DFT results

GGA-PBEsol predicts that PtPdNi₂Ge₄ (Pm) has a volume of the unit cell of 116.8 Å³ and a number of atoms in the cell of 8. r²SCAN predicts that V₅Mo₅Cr₂ (C2/m) has a cell volume V of 334.3 Å³, a number of atoms in the cell of 24 and a volume per atom of 13.93 Å³. r²SCAN-L gives Y₂BiO₂ (I4/mmm) a conventional cell volume of 201.3 Å³ and a number of formula units Z of 2. r²SCANh gives Hf7Ti(CN2)16 (C2) a unit cell volume of 1774 Å³ and a number of formula units Z of 2. GGA-PBE predicts that ordered ScGa₀.₅Al₀.₅ (Cmmm) has a cell volume of 153.1 Å³, a number of atoms in the cell of 8 and a volume per atom of 19.14 Å³. HSE06 gives B₅N₂SbPAs (Cm) a cell volume of 209.0 Å³, a number of formula units Z of 2 and a volume per atom of 10.45 Å³. r²SCAN+rVV10 predicts that RhAu₃Sb₂ (P1) has a unit cell volume (Z = 12) of 1426 Å³. MACE-MPA-0 (machine-learned potential) predicts that TaNb₂Ru₈Co (Cm) has a volume of the conventional unit cell of 353.5 Å³, a number of atoms in the cell of 24 and a volume per atom of 14.73 Å³.